Calculated properties

* Al23 Gd4 Ni6 (space group C2/m): DFT-r2SCAN Gd-5d N(EF) per eV per Gd atom 0.41, Gd-4f N(EF) per eV per Gd atom 0.043, Ni-3d N(EF) per eV per Ni atom 0.19, Al-3p N(EF) per eV per Al atom 0.17
* Au1 Cd1 Sb1 (space group F-43m), p-type conduction: HSE06+SOC Seebeck coefficient at 300 K and a carrier concentration of 1e+18 cm⁻³ 4 uV/K, Seebeck coefficient at 300 K and a carrier concentration of 1e+19 cm⁻³ 4 uV/K, Seebeck coefficient at 300 K and a carrier concentration of 1e+20 cm⁻³ 4 uV/K, Seebeck coefficient at 300 K and a carrier concentration of 1e+21 cm⁻³ 3 uV/K
* Ba3 O9 Sn2 Ti1 (space group P-3m1): DFT-r2SCAN dominant Raman mode frequency 485 1/cm, area percentage of the strongest Raman peak 60, scattering efficiency per unit path length and solid angle of the strongest Raman peak 99 ×10⁻⁹ per cm per sr, summed Raman efficiency ΣS_i (all peaks) 170 ×10⁻⁹ per cm per sr, average ion-clamped dielectric constant 4.68
* Bi3 La4 (space group I-43d): r2SCAN+rVV10 stiffness coefficient c11 109 GPa, stiffness coefficient c12 25.8 GPa, stiffness coefficient c44 22.8 GPa
* Ba4 Mn2 O10 Pt1 (space group Cmce): r2SCAN+U distance to the convex hull 0.0 meV/atom, calculated density 6.86 g/cm³, energy of formation including the spin-orbit interaction -2.403 eV per atom
* Fd-3m LaRu2(100) on Fm-3m LiBr(100): r2SCAN+rVV10 with HSE06 band edges (remark: this method failed a lab check: a barrier's change between two metals on one substrate) φBn 2.15 eV, φBp 3.98 eV
* AlV2O4 (space group I41/amd), Al 2p3/2 core level: r2SCAN+U binding energy EB (EF = 0) 75.44 eV
* Fe1 Ga1 Mn1 Ta1 (space group F-43m): DFT-r2SCAN stiffness coefficient c11 184 GPa, stiffness coefficient c12 143 GPa, stiffness coefficient c44 112 GPa